{"compound": "Zr5Co2Ni", "space_group": "No. 140", "method": "r2SCAN", "E_hull [meV atom⁻¹]": 116, "cohesive energy Ec [eV/atom]": 5.48, "total density of states (TDOS) at EF [per eV per atom]": 1.10, "Sommerfeld constant without mass enhancement [mJ/(mol K²)]": 20.64, "ρ [g/cm³]": 7.30}